DFT results

r2SCAN gives orthorhombic AlIrSi [Amm2] an energy above the hull (EAH) of 79 meV per atom, a cohesive energy per atom of 5.79 eV/atom, a density of states at the Fermi energy of 0.26 per eV per atom, a band value of the electronic specific heat coefficient of 1.83 mJ/(mol K²), a ρ_calc of 9.45 g/cm3 and an E_form (SOC) of -0.647 eV/atom. r2SCAN predicts that orthorhombic Ru2PuSiC [Cmcm] has an energy above the hull (EAH) of 0.0 meV per atom, a cohesive energy per atom of 6.17 eV/atom, a density of states at the Fermi energy of 0.80 per eV per atom, a band value of the electronic specific heat coefficient of 9.45 mJ/(mol K²), a ρ_calc of 10.64 g/cm3 and an E_form (SOC) of -0.552 eV/atom. r2SCAN predicts that orthorhombic GaNiCoSc2 [Imm2] has an energy above the hull (EAH) of 44 meV per atom, a cohesive energy per atom of 4.55 eV/atom, a density of states at the Fermi energy of 0.62 per eV per atom, a band value of the electronic specific heat coefficient of 7.30 mJ/(mol K²) and a ρ_calc of 5.89 g/cm3. r2SCAN gives tetragonal IrFe2Mn [I4/mmm] an energy above the hull (EAH) of 83 meV per atom, a cohesive energy per atom of 5.08 eV/atom, a density of states at the Fermi energy of 0.51 per eV per atom, a band value of the electronic specific heat coefficient of 4.84 mJ/(mol K²), a ρ_calc of 11.52 g/cm3 and an E_form (SOC) of -0.159 eV/atom. r2SCAN predicts that Pt2As [C2/m] has an energy above the hull (EAH) of 78 meV per atom, a cohesive energy per atom of 4.97 eV/atom, a density of states at the Fermi energy of 0.30 per eV per atom, a band value of the electronic specific heat coefficient of 2.16 mJ/(mol K²), a ρ_calc of 14.95 g/cm3 and an E_form (SOC) of -0.195 eV/atom. r2SCAN gives orthorhombic SnAlSr2S5 [Cmc21] an energy above the hull (EAH) of 68 meV per atom, a cohesive energy per atom of 4.36 eV/atom, a density of states at the Fermi energy of 0.30 per eV per atom, a band value of the electronic specific heat coefficient of 6.39 mJ/(mol K²), a ρ_calc of 3.72 g/cm3 and an E_form (SOC) of -1.561 eV/atom. r²SCAN+rVV10 gives monoclinic SbP2 [C2/m] an energy above the hull (EAH) of 115 meV per atom, a cohesive energy per atom of 3.18 eV/atom, a density of states at the Fermi energy of 0.34 per eV per atom, a band value of the electronic specific heat coefficient of 2.43 mJ/(mol K²), a ρ_calc of 4.31 g/cm3 and an E_form (SOC) of 0.116 eV/atom. r²SCAN+U predicts that monoclinic Mn4RbO8 [C2/m] has an energy above the hull (EAH) of 3 meV per atom, a density of states at the Fermi energy of 0.25 per eV per atom, a band value of the electronic specific heat coefficient of 7.8 mJ/(mol K²) and a ρ_calc of 5.02 g/cm3. r²SCAN+rVV10 gives orthorhombic TeSe2 [Cmmm] an energy above the hull (EAH) of 97 meV per atom, a cohesive energy per atom of 2.55 eV/atom, a density of states at the Fermi energy of 0.16 per eV per atom, a band value of the electronic specific heat coefficient of 1.14 mJ/(mol K²), a ρ_calc of 5.12 g/cm3 and an E_form (SOC) of 0.083 eV/atom. r2SCAN gives rhombohedral Ir3TaLa2 [R-3m] an energy above the hull (EAH) of 0.0 meV per atom, a cohesive energy per atom of 6.96 eV/atom, a density of states at the Fermi energy of 0.55 per eV per atom, a band value of the electronic specific heat coefficient of 7.80 mJ/(mol K²), a ρ_calc of 14.23 g/cm3 and an E_form (SOC) of -0.753 eV/atom. r2SCAN gives SrMgZn2Ga [I4mm] an energy above the hull (EAH) of 101 meV per atom, a cohesive energy per atom of 2.08 eV/atom, a density of states at the Fermi energy of 0.44 per eV per atom, a band value of the electronic specific heat coefficient of 5.20 mJ/(mol K²) and a ρ_calc of 4.68 g/cm3. r2SCAN predicts that orthorhombic Zn3AuSc [Imm2] has an energy above the hull (EAH) of 68 meV per atom, a cohesive energy per atom of 2.74 eV/atom, a density of states at the Fermi energy of 0.35 per eV per atom, a band value of the electronic specific heat coefficient of 4.10 mJ/(mol K²), a ρ_calc of 8.82 g/cm3 and an E_form (SOC) of -0.385 eV/atom. r2SCAN predicts that orthorhombic PtSmGe [Pmmn] (remark: 4f levels left out) has an energy above the hull (EAH) of 0.0 meV per atom, a density of states at the Fermi energy of 0.30 per eV per atom, a band value of the electronic specific heat coefficient of 2.10 mJ/(mol K²), a ρ_calc of 11.49 g/cm3 and an E_form (SOC) of -1.199 eV/atom. r2SCAN gives hexagonal ZnFe3Hf2 [P63/mmc] an energy above the hull (EAH) of 59 meV per atom, a cohesive energy per atom of 4.90 eV/atom, a density of states at the Fermi energy of 0.53 per eV per atom, a band value of the electronic specific heat coefficient of 7.44 mJ/(mol K²), a ρ_calc of 11.14 g/cm3 and an E_form (SOC) of -0.209 eV/atom. r²SCAN+rVV10 gives cubic Bi3Ga [Pm-3m] an energy above the hull (EAH) of 224 meV per atom, a cohesive energy per atom of 2.44 eV/atom, a density of states at the Fermi energy of 0.44 per eV per atom, a band value of the electronic specific heat coefficient of 4.12 mJ/(mol K²), a ρ_calc of 10.11 g/cm3 and an E_form (SOC) of 0.234 eV/atom. r2SCAN predicts that tetragonal ZnHf2 [I4/mcm] has an energy above the hull (EAH) of 45 meV per atom, a cohesive energy per atom of 4.89 eV/atom, a density of states at the Fermi energy of 0.72 per eV per atom, a band value of the electronic specific heat coefficient of 5.07 mJ/(mol K²), a ρ_calc of 12.16 g/cm3 and an E_form (SOC) of -0.156 eV/atom.